r2SCAN+rVV10 gives NiAu2Sb6 (space group P-31m) an electric field gradient (EFG) Vzz at nickel nuclei of -3.15 ×10²¹ V/m², an EFG asymmetry parameter η at the Ni site of 0.00, a magnitude of the Ni quadrupole coupling constant of 12.3 MHz, a frequency of the uppermost Ni NQR line of 6.17 MHz, an electric field gradient (EFG) Vzz at antimony nuclei of -7.43 ×10²¹ V/m² and an EFG asymmetry parameter η at the Sb site of 0.62.